## Tl5TaS4Cl2 [Amm2, #38]
r²SCAN shifted to the HSE06 gap + SOC results
refractive index at 589 nm (along a): 2.77
refractive index at 589 nm (along b): 2.67
refractive index at 589 nm (along c): 2.58